DFT results

- a-O66.67Sn33.33, Sn monovacancy (VSn): HSE06 (remark: this method failed its lab check; a learned potential made the glass) standard deviation over sites of the transition level above valence band (-3/-4) 0.46 eV